Simulation summary

| formula | space group | functional | remark | result |
|---|---|---|---|---|
| O8Se2TbV | P2_1/m, No. 11 | r2SCAN shifted to the HSE06 gap | - | principal refractive index at 589 nm (axis inclined 32° to c) 2.11; refractive index n at 33° from [100] (λ = 589 nm) 2.13; refractive index for 589 nm light polarised parallel to the b-axis 2.52 |
| TaSi2 on CdS(10-10) | - | r2SCAN with HSE06 band edges | this method failed a lab check: a barrier's change between two contacts on one III–V crystal; this method failed a lab check: a barrier's change between two nitrides or other such compounds on Si or Ge | electron barrier height 0.11 eV; hole barrier height 2.05 eV |
| Zr2Fe5B4 | Fmmm | r²SCAN | - | real part of the dielectric constant at a wavelength of 633 nm 2.9; absorptive part ε2 of the complex permittivity for 633 nm light 21 |
| Ba2MgO6Se | Fm-3m, No. 225 | r²SCAN | - | energy above the hull (EAH) 36 meV per atom; cohesive energy per atom 4.77 eV atom⁻¹; ρ_calc 6.22 g cm⁻³ |